Simulation summary

Be2GeS4 (space group I-42m) by r2SCANh => total spin moment per formula unit 0.00 μB
S₃Sb₄Te₃ (space group Cm, No. 8) by optB86b-vdW => total spin moment 0.00 μB per formula unit
Sr2CrNbO6 (space group Fm-3m) by DFT (PBEsol) (remark: not the ground state) => net magnetic moment 3.0 μB/formula unit
manganese vanadium sulfide (MnV₂S₆) (space group C2/m, No. 12) by DFT-LDA => net moment per formula unit 0.88 μB
intermetallic NaTa₄Bi (space group P4/nmm, No. 129) by r2SCAN meta-GGA => net magnetic moment 0.00 μB per formula unit
pyrite-type manganese ditelluride by revPBE+D3 (remark: D3 may have made this false; in its own antiferromagnetic order) => net magnetic moment per formula unit 0.00 μB
Fe5Co3Pt2 (space group P4/mmm) by PW91 (remark: another spin order may be lower) => magnetic moment 20.08 μB per formula unit
actinium trihydride (AcH₃) (space group P6₃/m, No. 176) by r2SCAN meta-GGA => net magnetic moment 0.00 μB per formula unit
AsCa₂I (space group R3̄m, No. 166) by r2SCAN meta-GGA => net moment per formula unit 0.00 μB
ytterbium nickel silicide (Yb₂NiSi) (space group Amm2, No. 38) by r2SCAN meta-GGA => net magnetic moment 0.00 μB per formula unit
Ge₂O₆W (space group P4₂/mnm, No. 136) by r2SCAN+U => total magnetic moment 0.00 μB/formula unit
L10 CrPt by r2SCAN+SOC => magnetic moment per formula unit 0.00 μB
lanthanum bismuth antimonide (La₅Bi₂Sb₂) (space group C2/m, No. 12) by r2SCAN+rVV10 => magnetic moment per formula unit 0.00 μB
calcium tin oxide (Ca₆Sn₂O) (space group Fm3̄m, No. 225) by r2SCAN meta-GGA => net magnetic moment 0.00 μB per formula unit
YNiSi2 (space group Cmcm) by r2SCAN meta-GGA => total magnetic moment 0.00 μB per formula unit
Br₂CsMn₂Sb (space group Pnma, No. 62) by r2SCAN meta-GGA => net moment per formula unit 0.00 μB